## InZn5Y2 (Cmcm, no. 63)
r2SCAN results
unit cell volume: 624.0 Å³
number of formula units Z: 4

## SnAlS2F (P4/mmm)
revPBE results
unit cell volume (Z = 1): 88.96 Å³

## Cu4Nb (P2/m, no. 10)
r2SCAN results
conventional cell volume: 1018 Å³
number of atoms in the cell: 80
volume per atom: 12.72 Å³

## Zr4GeAs7 (Pm)
r2SCAN results
unit cell volume (Z = 1): 229.5 Å³

## NiCoRuTi (F-43m, no. 216)
PBEsol results
unit cell volume (Z = 4): 199.3 Å³

## Ir2SrAs2 (I4/mmm, no. 139)
rev-vdW-DF2 results
unit cell volume: 203.2 Å³
number of atoms in the cell: 10
volume per atom: 20.32 Å³

## YSbSe3 (Pnma, no. 62)
HSE06+D3 results
cell volume V: 539.6 Å³
number of formula units Z: 4

## Mo3TiN4 (P2/m, no. 10)
r2SCAN results
volume of the unit cell (Z = 1): 79.26 Å³

## silica (SiO2) (Ibam, no. 72)
MACE-MPA-0 (machine-learned potential) results
unit cell volume (Z = 12): 497.3 Å³
volume per atom: 13.81 Å³

## Ni3Fe4 (Immm, no. 71)
MEAM (force field) results
volume of the unit cell (14 atoms): 162.0 Å³

## Hf4N3 (C2/m, no. 12)
BEEF-vdW results
unit cell volume (14 atoms): 186.7 Å³

## Ru3Ba6O14 (P3, no. 143)
r2SCAN results
unit cell volume (Z = 1): 412.6 Å³
volume per atom: 17.94 Å³

## Ga3In2Ti3 (P-6m2, no. 187)
LDA results
cell volume V (8 atoms): 136.4 Å³

## Sn2Pb2ZnTe5 (Imm2, no. 44)
SevenNet-l3i5 (machine-learned potential) results
volume of the unit cell: 644.1 Å³
number of atoms in the cell: 20

## LiSb2 (Pa-3, no. 205)
PBE results
unit cell volume (Z = 4): 291.1 Å³

## ordered Zr0.5Ti0.5O2 (P2/c, no. 13)
PBE results
unit cell volume: 158.1 Å³
number of atoms in the cell: 12

## hexagonal yttrium disilicide
PET-OMAD-S (machine-learned potential) results
volume of the conventional unit cell: 55.80 Å³
number of formula units Z: 1

## NbTaN2 (Pmm2, no. 25)
PET-OMat-S (machine-learned potential) results
volume of the conventional unit cell: 88.27 Å³
number of formula units Z: 2

## ordered AlP0.5As0.5 (P3m1, no. 156)
PET-OMAD-S (machine-learned potential) results
conventional cell volume (12 atoms): 259.7 Å³

## PtSn2TaSe8 (Pm, no. 6)
r2SCAN+D3(BJ) results
unit cell volume: 297.5 Å³
number of formula units Z: 1

## TaPb2ScO6 (I4/m, no. 87)
HSE06 results
cell volume: 266.1 Å³
number of atoms in the cell: 20
volume per atom: 13.30 Å³

## ZrNiCu2 (Cm)
r2SCAN results
conventional cell volume (48 atoms): 661.9 Å³
volume per atom: 13.79 Å³

## HfPd3 (Pm-3m)
PBEsol results
volume of the conventional unit cell: 61.93 Å³
number of atoms in the cell: 4
volume per atom: 15.48 Å³

## Rb2TaSBr5 (I4mm)
HSE06 results
unit cell volume (Z = 2): 614.0 Å³

## CuNiY2Mg (Cmmm, no. 65)
PBE results
volume of the unit cell: 421.8 Å³
number of formula units Z: 4
volume per atom: 21.09 Å³

## ordered Cd0.75Zn0.25Te (P-4m2, no. 115)
PET-OMAD-S (machine-learned potential) results
unit cell volume: 261.0 Å³
number of atoms in the cell: 8

## Pt3BaGe2 (P6/mmm, no. 191)
r2SCAN results
unit-cell volume: 118.4 Å³
number of formula units Z: 1
volume per atom: 19.73 Å³

## WMoO5 (Amm2, no. 38)
PBEsol results
cell volume (Z = 2): 182.1 Å³

## Ag2Sr2TeSBr2 (Imma, no. 74)
PET-OMAD-S (machine-learned potential) results
cell volume V (Z = 4): 813.0 Å³

## Zr6SbN (R-3, no. 148)
r2SCAN results
unit-cell volume (hexagonal axes, Z = 3): 490.8 Å³
volume per atom: 20.45 Å³

## MgAg2GeTe4 (I-4, no. 82)
AM05 results
cell volume: 503.0 Å³
number of formula units Z: 2

## K2H6SnO6 (R-3, no. 148)
MACE-MPA-0 (machine-learned potential) results
cell volume (hexagonal axes): 510.7 Å³
number of atoms in the cell: 45
volume per atom: 11.35 Å³